## TlAuPSe2S in C2/m
r2SCAN+rVV10 results
EFG Vzz (S): 18.1 ×10²¹ V/m²
sulfur electric field gradient (EFG) asymmetry parameter: 0.15
S NQCC (absolute value): 30.5 MHz
highest ν_NQR(S): 15.3 MHz